{"compound": "BaVN2", "space_group": "Cmce", "method": "r2SCAN + SOC", "remark": "The undoped crystal's own electrons and holes change the coefficient by 10 μV/K or more up to 10¹⁸ per cm³ at 300 K, up to 10²⁰ at 600 K and up to 10²¹ at 900 K, and the second set's often at heavier doping and lower temperature too. Those values, of which some even have their sign reversed, hang on the gap, and on giving electrons and holes the same relaxation time. r2SCAN usually makes a gap too narrow", "intrinsic Seebeck coefficient at 300 K [μV K⁻¹]": 55, "intrinsic Seebeck coefficient at 600 K [μV K⁻¹]": -60, "intrinsic Seebeck coefficient at 900 K [μV K⁻¹]": -114}